Simulation summary

Co3Ni3P2As4 [Cm]; MACE-MPA-0 (machine-learned potential); cell volume V 322.4 Å³; number of formula units Z 2
Sc2NBr2 [P-3m1]; r2SCAN+rVV10; cell volume V (Z = 1) 94.35 Å³
LaCd3Al2 [P6/mmm]; HSE06; cell volume V (6 atoms) 137.8 Å³; volume per atom 22.96 Å³
Cd3Se2Te [P3m1]; SevenNet-0 (machine-learned potential); cell volume V (Z = 2) 383.9 Å³
C12H13CuN3O6 [P-1]; r2SCAN+rVV10; cell volume V 653.8 Å³; number of atoms in the cell 70; volume per atom 9.340 Å³
Mo2RhNi [Pmmm]; MACE-MPA-0 (machine-learned potential); cell volume V (4 atoms) 56.00 Å³; volume per atom 14.00 Å³
LaCoPdSb2 [P4/nmm]; PBEsol; cell volume V (Z = 2) 203.9 Å³
CuInSiO4 [I212121]; LDA (remark: doubtful: it relaxed to a cell whose proportions differ from the given one's by over 8%); cell volume V (28 atoms) 312.5 Å³